First-principles data

## rock-salt scandium monosulfide [Fm-3m]
PBEsol results
average DOS within approximately ±0.4 eV of the Fermi level: 0.491 states/eV per atom

## orthorhombic Mo3TaS8 [Imm2], (010) in-plane biaxial strain of -1.5%
r²SCAN+D3(BJ) results
average DOS within approximately ±0.4 eV of the Fermi level: 0.256 states/eV per atom
E_strained − E_unstrained: 7.754 meV atom⁻¹
mean in-plane stress σ∥ (positive = tensile): -4.443 GPa